First-principles data

cubic ordered Ba0.875Sr0.125 [Fm-3m] was studied in r²SCAN (remark: metallic, and in good metals electrons carry most of the heat), where its Pugh's ratio B/G equals 2.15, its speed of longitudinal sound waves equals 2.03 km s⁻¹, its transverse sound velocity equals 1.09 km s⁻¹, its mean sound speed equals 1.22 km s⁻¹, its Debye characteristic temperature equals 90 K and its lower limit of lattice thermal conductivity equals 0.14 W/m·K.

tetragonal BaGaAlTe4 [P4/nbm] (at 300 K) was studied in r2SCAN+rVV10, where its cubic anharmonicity of the forces at classical thermal amplitudes as a percentage of the harmonic term equals 20, its 100 × τ_4ph⁻¹/τ_total⁻¹ for heat-carrying modes equals 8 and its tunnelling contribution as a percentage of thermal conductivity equals 4.